{"compound": "Ta3WMn2", "space_group": "P4/mmm", "method": "r2SCAN", "interband ε2 (0.5 eV)": 20, "interband ε2 (0.75 eV)": 32, "interband ε2 (1 eV)": 35, "interband ε2 (1.25 eV)": 31, "interband ε2 (1.5 eV)": 30, "interband ε2 (2 eV)": 30}
{"compound": "Ce2Ni2Zn", "space_group": "Immm", "method": "r2SCAN", "electrons per atom (filled shells, Zn 3d)": 9.9, "band centre from the Fermi level (filled shells, Zn 3d) [eV]": -7.20}
{"compound": "Li2VCl4", "space_group": "Cmmm", "method": "r2SCAN+U", "electron mass (along c) [m_e]": 1.6, "electron mass (along a) [m_e]": 2.4, "electron mass (along b) [m_e]": 28}
{"compound": "TbAgPb", "space_group": "P63mc", "system": "Mn at infinite dilution", "method": "r2SCAN", "remark": "it replaces Ag; 4f moments left out", "heat of solution at saturation [eV]": 0.35, "change of volume [Å³ per solute atom]": -1.5, "solute moment [μB]": 4.1}
{"compound": "Al2O2(CO3)", "space_group": "P21/c", "method": "r2SCAN+rVV10", "volume [Å³ per atom]": 10.2}
{"compound": "Y6Co2Ga", "space_group": "Immm", "method": "r2SCAN", "electrons per atom (filled shells, Y 4d)": 2.1, "band centre from the Fermi level (filled shells, Y 4d) [eV]": -1.51, "electrons per atom (filled shells, Co 3d)": 7.9, "band centre from the Fermi level (filled shells, Co 3d) [eV]": -1.95, "electrons per atom (filled shells, Ga 4s)": 1.2, "band centre from the Fermi level (filled shells, Ga 4s) [eV]": -6.17}
{"compound": "Sr2CuZn3Sn4", "space_group": "P-4m2", "method": "r2SCAN", "mean interband ε2 from 800 to 2500 nm": 21}
{"compound": "BeMgSi2P4", "space_group": "I-4", "method": "PBEsol", "mean electron mass [electron masses]": 0.42}
{"compound": "Pd2NiGe4", "space_group": "R-3m", "method": "r2SCAN+rVV10", "energy of formation [eV per atom]": -0.21}
{"compound": "RaVSe3", "space_group": "Cmc21", "method": "r2SCAN + SOC", "orbital moments (spins along c, V) [μB]": -0.019, "orbital moments (spins along a, V) [μB]": -0.008}
{"compound": "BaLaIr2Ge6", "space_group": "Amm2", "method": "MACE-MPA-0 (machine-learned potential)", "lowest optical phonon at the zone centre (negative if imaginary) [cm⁻¹]": 67.02}
{"compound": "La8Zn2Si", "space_group": "C2/m", "method": "r2SCAN", "calculated band gap [eV]": 0.00}
{"compound": "Ni2GeSi", "space_group": "P4/nmm", "method": "PET-OMat-S (machine-learned potential)", "volume [Å³ per atom]": 12.4}
{"compound": "HfTiN2", "space_group": "I41/amd", "method": "HSE06", "calculated band gap [eV]": 0.00}
{"compound": "Y4In", "space_group": "C2/m", "method": "r2SCAN", "nearest neighbours (Y–Y) [Å]": 3.40, "nearest neighbours (Y–In) [Å]": 3.42}
{"compound": "MnCo2Zn", "space_group": "P4/mmm", "method": "r2SCAN", "electrons per atom (filled shells, Mn 3d)": 5.8, "band centre from the Fermi level (filled shells, Mn 3d) [eV]": -2.11, "electrons per atom (filled shells, Co 3d)": 8.0, "band centre from the Fermi level (filled shells, Co 3d) [eV]": -1.72, "electrons per atom (filled shells, Zn 3d)": 9.9, "band centre from the Fermi level (filled shells, Zn 3d) [eV]": -7.17}
{"compound": "SrHg2In2", "space_group": "I4/mmm", "system": "on the lattice of SrHg2Al2", "method": "HSE06", "remark": "without LO-TO splitting", "top optical phonon [cm⁻¹]": 173}
{"compound": "Mg2Au3", "space_group": "I4/mmm", "method": "r2SCAN", "states at Fermi level with spin-orbit coupling [per eV per atom]": 0.26}
{"compound": "Ta2Co3Ir3", "space_group": "Pmmm", "method": "r2SCAN", "shear modulus [GPa]": 138, "Young's modulus [GPa]": 352, "Poisson ratio": 0.28, "density [g/cm³]": 17, "hydrostatic bulk modulus [GPa]": 259, "universal anisotropy index": 0.87}
{"compound": "amorphous Fe71Ta20C9", "method": "r2SCAN", "remark": "a learned potential made the glass", "density [g/cm³]": 10.2}
{"compound": "ordered GeSe0.5Te0.5", "space_group": "R3m", "system": "+3% biaxial strain in the (0001) plane, other dimensions held", "method": "HSE06", "calculated smallest direct gap [eV]": 1.457}
{"compound": "Sc3Hf2ZrRu3Ir3", "space_group": "Imm2", "system": "-2.25% biaxial strain in the (010) plane", "method": "HISS", "density of states within about 0.4 eV of the Fermi level [states/eV per atom]": 0.115}
{"compound": "ordered WSi0.75Ge1.25", "space_group": "Imm2", "method": "r2SCAN", "density [g/cm³]": 11.34, "mean distance to the nearest neighbour [Å]": 2.624, "lattice constant a [Å]": 4.643, "lattice constant b [Å]": 9.287, "lattice constant c [Å]": 8.036, "mean distance from Si to its 10 nearest neighbours [Å]": 2.675}
{"compound": "Pm-3m SrTiO3(100) on P3m1 CuScS2(11-20)", "method": "r2SCAN+rVV10", "work of separation [J/m²]": 1.15, "shortest distance across [Å]": 2.03, "interface dipole [eV]": -0.822}